formula; symmetry; case; functional; remark; result
Tl2HgSnTe4; I-42m; conduction-band electrons; r²SCAN+SOC; The undoped crystal's own electrons and holes change the coefficient by 10 μV/K or more up to 10¹⁸ per cm³ at 300 K, up to 10¹⁹ at 600 K and up to 10¹⁹ at 900 K, and the second set's often at heavier doping and lower temperature too. Those values hang on the gap, and on giving electrons and holes the same relaxation time. r2SCAN usually makes a gap too narrow. HSE06 gives these bands a gap of 0.38 eV; "maximum power factor divided by relaxation time at room temperature 9.8 ×10¹⁰ W/(m K² s); maximum power factor divided by relaxation time at 600 K 27 ×10¹⁰ W/(m K² s); maximum power factor divided by relaxation time at 900 K 44 ×10¹⁰ W/(m K² s)"
CuAsSe2; Cm; -; r²SCAN+rVV10; -; "Cu 3d orbital occupancy per atom 9.7; EF-referenced center of mass of the occupied Cu 3d partial DOS -2.45 eV; As 4s orbital occupancy per atom 1.8; EF-referenced center of mass of the occupied As 4s partial DOS -11.08 eV; As 4p orbital occupancy per atom 2.9; Se 4p orbital occupancy per atom 4.4"